Simulation summary

r2SCAN predicts that Cu3Sn with Pt substituted for 3 of the 30 Cu atoms and Bi for 2 of the 10 Sn atoms (remark: it fails the test of stability) has a volume change on forming from the elements of -9.35 %, a heat of formation of -0.0276 eV/atom and an energy above competing phases of 0.095 eV/atom.
r2SCAN predicts that Cu7In3 in which gallium replaces 2 of 12 indium atoms has a volume change on forming from the elements of -9.45 %, a heat of formation of -0.0482 eV/atom and an energy above competing phases of 0.0025 eV/atom.